Calculations on Sr₆CaHf(BO₃)₆ (R-3) with r2SCAN yield an isochoric specific heat at 298 K of 0.497 J/(g K).
Calculations on CdS₂O₃·2H₂O (P2₁/c) with r²SCAN+rVV10 yield an isochoric specific heat at 298 K of 0.682 J/(g K).
With r²SCAN+U, we obtain for TiVF₆ (R-3) an isochoric specific heat at 298 K of 0.770 J/(g K).
Calculations on NdTm3S6 (P21/m) with r2SCAN yield an isochoric specific heat at 298 K of 0.273 J/(g K).
With r2SCAN, we obtain for Nd₃FeGaS₇ (P6₃) an isochoric specific heat at 298 K of 0.352 J/(g K).
Calculations on ZnInGaTe₂Se₂ (P1) with r²SCAN+rVV10 yield an isochoric specific heat at 298 K of 0.252 J/(g K).
With r²SCAN+rVV10, we obtain for Cs2Sn3Sb2S10 (P21/c) an isochoric specific heat at 298 K of 0.330 J/(g K).
With r2SCAN, we obtain for Y₃Ag₃TeS₈ (R-3m) an isochoric specific heat at 298 K of 0.362 J/(g K).
Calculations on MnVF₄ (P2₁/c) with r²SCAN+U yield an isochoric specific heat at 298 K of 0.706 J/(g K).
Calculations on LSO (LSO) with r2SCAN yield an isochoric specific heat at 298 K of 0.314 J/(g K).
With r2SCAN, we obtain for SrP8N14 (Cmcm) an isochoric specific heat at 298 K of 0.585 J/(g K).
With r²SCAN+rVV10, we obtain for RbAuTe (Pmma) an isochoric specific heat at 298 K of 0.179 J/(g K).
With r2SCAN, we obtain for MgAlCrS₄ (Imma) an isochoric specific heat at 298 K of 0.652 J/(g K).
Calculations on Ni₂Te₃O₈ (C2/c) with r²SCAN+U yield an isochoric specific heat at 298 K of 0.401 J/(g K).
With r2SCAN, we obtain for Ba₂SrSc₂O₆ (I4/mmm) an isochoric specific heat at 298 K of 0.421 J/(g K).
Calculations on Tl2Te3O7 (P-1) with r2SCAN yield an isochoric specific heat at 298 K of 0.273 J/(g K).
Calculations on SrMgO₂ (Pnma) with r2SCAN yield an isochoric specific heat at 298 K of 0.561 J/(g K).
With r2SCAN, we obtain for SrZn₂P₂ (P-3m1) an isochoric specific heat at 298 K of 0.412 J/(g K).
Calculations on wollastonite (calcium metasilicate) (P-1) with r2SCAN yield an isochoric specific heat at 298 K of 0.730 J/(g K).
Calculations on BaAg2GeSeS3 (P1) with r²SCAN+rVV10 yield an isochoric specific heat at 298 K of 0.310 J/(g K).
With r2SCAN, we obtain for SrCaZnP₂ (Cmc2₁) an isochoric specific heat at 298 K of 0.454 J/(g K).
Calculations on In₃O₃(PO₄) (R3m) with r2SCAN yield an isochoric specific heat at 298 K of 0.405 J/(g K).
With r2SCAN, we obtain for copper niobate (P-1) an isochoric specific heat at 298 K of 0.486 J/(g K).
With r2SCAN, we obtain for MnSc2S4 (C2/m) an isochoric specific heat at 298 K of 0.579 J/(g K).